SrMgIn3 in No. 119 | r2SCAN | energy below which phonons contribute half of the electrical resistivity at 77 K: 6.8 meV
Sr2Rh4ZnAs3 in No. 115 | r2SCAN | energy below which phonons contribute half of the electrical resistivity at 77 K: 8.8 meV